Simulation summary

When Ca$_{2}$LaGeN [No. 123] is calculated with r²SCAN, the reflectivity (450 nm) is 39 %, the reflectivity (550 nm) is 36 %, the reflectivity (633 nm) is 35 % and the reflectivity (650 nm) is 35 %.
When Hf$_{3}$ZrSb$_{2}$P$_{2}$ [No. 156] is calculated with r²SCAN, the CIE 1976 lightness is 72, the a* (CIELAB colour) is 0.00, the b* value is 1 and the C*$_{ab}$ is 1.
We ran r2SCAN+rVV10 with HSE06 band edges on a film of Pnma Fe$_{3}$C(010) on P4$_{2}$/mnm GeO$_{2}$(101) (remark: this method failed a lab check: a barrier's change between two metals on one substrate) and found that its φ$_{Bn}$ is 0.48 eV and its φ$_{Bp}$ is 3.27 eV.
We ran r2SCAN+rVV10 on C$_{15}$H$_{11}$Br$_{2}$MnN$_{3}$ [No. 15] and found that its electron density-of-states effective mass is 7.1 m₀, its N$_{C}$ (300 K) is 4.7e+20 cm^-3, its CB1–CB2 separation within the CBM spin channel is 0.15 eV, its density of states effective mass of holes is 22 m₀, its effective density of states for holes at T = 300 K is 2.5e+21 cm^-3 and its ΔE to next VB (same spin) is 0.82 eV.